DFT results

Sr₂ThLi₂Se₅ (#12) was studied in r²SCAN+SOC, where its electron effective mass equals 0.57 m0.